First-principles data

Formula  Space group  System  Theory  Static permittivity
gadolinium hafnium oxide (Gd₂HfO₅)  Pnma  -  r²SCAN and HSE06  14.2
Li₃BS₃  Pnma  -  DFT-r2SCAN  6.6
ilmenite NaBiO3  R-3  -  DFT-r2SCAN  9.6
Ba3Sr4O7  Immm  -3.6% uniaxial strain along [001], other dimensions held  DFT-r2SCAN  45.6
ordered LiCl₀.₅I₀.₅  I4̄2d  -1.5% (001) biaxial strain  DFT-PBEsol  5.1
CaVP₂O₇  P1̄  -  r²SCAN+U and HSE06  7.5
CaBiPO₆  P312  -  DFT-r2SCAN  12.0
yttrium telluride (Y₂Te₃)  Fddd  -  r²SCAN and r²SCAN+rVV10  16.5
AlSe  P-6m2  -  r²SCAN and r²SCAN+rVV10  7.7
Ca2YSbO6  Pc  -  DFT-r2SCAN  21.4
Ti₂PoO₆  Pnma  -  r²SCANh  89.9
thallium scandium fluoride (TlScF₆)  R3̄  +2.4% strain applied along the [0001] axis  DFT-PBEsol  8.4